Computed values

alpha-quartz silica (space group P3_221), defect pair of potassium in an interstitial position and an aluminum dopant on a silicon site (K_i–Al_Si) | HSE06 (remark: shallow levels aren't counted) | highest stable charge state: 1 e
monoclinic gallium oxide, defect pair of hydrogen in an interstitial position and a titanium dopant on a gallium site (H_i–Ti_Ga) | HSE06 (remark: shallow levels aren't counted) | highest stable charge state: 2 e | lowest stable q: 1 e
zinc-blende silicon carbide, defect pair of hydrogen in an interstitial position and an oxygen dopant on a carbon site (H_i–O_C) | HSE06 (remark: shallow levels aren't counted) | highest stable charge state: 3 e | lowest stable q: 1 e